DFT results

When MgZrNi4 (#216) is calculated with r2SCAN meta-GGA, the volume is 13.1 Å³ per atom.
We ran PBEsol+D3(BJ) on In3Au2Sb2P3 (#8) and found that its density of states within about 0.4 eV of the Fermi level is 0.478 states/eV per atom.
When CaSi2B2O8 (#62) is calculated with HSE06 hybrid DFT, the calculated least direct gap is 7.68 eV and the calculated band gap with spin-orbit coupling is 7.68 eV.
When PtZn2Al (#59) is calculated with r2SCAN meta-GGA, the nearest neighbours (Pt–Al) is 2.62 Å and the nearest neighbours (Zn–Zn) is 2.62 Å.
When RbI (Fm-3m) is measured, the bulk modulus is 10.6 GPa (300 K). We ran DFT (PBEsol) on rock-salt RbI (Fm-3m) and found that its bulk modulus is 11 GPa.
We ran r2SCAN meta-GGA on Zr2FeNiSb2 (I-42d) and found that its field gradient Vzz (Zr) is -2.49 ×10²¹ V/m², its field gradient's asymmetry (Zr) is 0.92, its quadrupole coupling size (Zr) is 10.6 MHz, its highest NQR line (Zr) is 2.84 MHz, its field gradient Vzz (Fe) is 0.39 ×10²¹ V/m² and its field gradient's asymmetry (Fe) is 0.00.
We ran r²SCAN+rVV10 on CH6N2 (#14) and found that its highest phonon frequency is 3499 cm-1, its highest longitudinal phonon frequency at gamma is 3499 cm-1, its mean phonon frequency is 1360 cm-1, its Debye temperature of the mean phonon frequency is 2608 K, its widest phonon gap is 1247 cm-1 and its zero point energy is 252.8 meV/atom.
When gadolinium pyrosilicate (Gd2Si2O7) (#14) is calculated with r2SCAN meta-GGA, the mean Bader charge (Gd) is 2.24 e, the mean Bader charge (Si) is 3.33 e and the mean Bader charge (O) is -1.59 e.
When C replacing O in silver orthosilicate (Ag4SiO4) (#86) (chemical potential limit: equilibrium with host decomposition phases) is calculated with r²SCAN with HSE06 band edges, the formation energy with Fermi level at valence band top (charge +2) is 8.76 eV, the formation energy with Fermi level at valence band top (charge -1) is 10.93 eV and the formation energy with Fermi level at valence band top (charge -2) is 13.16 eV.
We ran r2SCAN meta-GGA on LiLa2TaO6 (#14) and found that its mean Bader charge (Li) is 0.91 e, its mean Bader charge (La) is 2.16 e, its mean Bader charge (Ta) is 2.94 e and its mean Bader charge (O) is -1.36 e.
We ran r²SCAN+U on BaMn(PO4)F2 (#14) (T/K = 300) and found that its lattice thermal conductivity (a) is 1.9 W/(m K), its lattice thermal conductivity (b) is 0.90 W/(m K) and its lattice thermal conductivity (c) is 1.7 W/(m K).
We ran DFT-LDA on GeBi2Te4 (#166) and found that its electron effective mass is 0.09 electron masses.
When YFe3Al9 (C2/m) is calculated with PBEsol+DMFT at 600 K with a fixed double counting, paramagnetic, the paramagnet's gap by DMFT is 0.0 eV, the mass enhancement by DMFT is 2.32, the electronic heat capacity coefficient γ by DMFT, per formula unit is 84.1 mJ/(mol K²), the largest instantaneous local moment along one axis by DMFT is 1.92 μB and the paramagnet's largest lasting local moment along one axis by DMFT is 1.00 μB.
We ran DFT (PBEsol) on CdAlSbS (#160) and found that its elastic constant C33 is 100.9 GPa, its elastic constant C44 is 19.65 GPa, its Poisson's ratio (Hill average) is 0.311, its longitudinal speed of sound in a polycrystal is 4.351 km/s, its transverse speed of sound in a polycrystal is 2.278 km/s and its elastic Debye temperature is 253.4 K.
We ran TASK on Zr substituting for Pt in PtTe2 (P-3m1) (1 in 9) and found that its density of states within about 0.4 eV of the Fermi level is 0.321 states/eV per atom.
We ran DFT-LDA on RuCuSn4 (#69) and found that its density of states within about 0.4 eV of the Fermi level is 0.390 states/eV per atom.
When La4Ni3Sb8 (#115) is calculated with DFT (PBEsol), the density of states within about 0.4 eV of the Fermi level is 0.629 states/eV per atom.
We ran r²SCAN+rVV10 on amorphous Al80Si12B8 oxynitride with 27% N (remark: a learned potential made the glass) and found that its harmonic heat capacity (500 K) is 1.02 J/(g K) and its harmonic heat capacity (600 K) is 1.08 J/(g K).
We ran r²SCAN + SOC on negative charge carriers (e⁻) in La4Bi2O9 (#1) and found that its Seebeck coefficient at 600 K (doping 1e+18 per cm³) is -654 μV/K, its Seebeck coefficient at 600 K (doping 1e+19 per cm³) is -457 μV/K, its Seebeck coefficient at 600 K (doping 1e+20 per cm³) is -263 μV/K and its Seebeck coefficient at 600 K (doping 1e+21 per cm³) is -93 μV/K.
When an O–H defect pair (O_i–H_i) in β-silicon nitride (#176) is calculated with PBE0 (remark: the host may rearrange around H_i–O_i(-1)), the metastable transition level above valence band (0/-1) is 1.59 eV.
When Mo (100) on PtGeSe (010) is calculated with r²SCAN+rVV10, the shortest distance across is 2.53 Å and the interface dipole is -0.99 eV.
We ran r2SCAN meta-GGA on Sr2CaO3 (#70) and found that its percent change of axes for 1 percent of volume (a) is 0.33, its percent change of axes for 1 percent of volume (b) is 0.33 and its percent change of axes for 1 percent of volume (c) is 0.33.
We ran r2SCAN meta-GGA on Ag3SnBr2F6 (C2/m) and found that its calculated band gap is 0.00 eV.
When PuSeI (#59) is calculated with r²SCAN+rVV10, the electron mass (along b) is 5.6 m_e.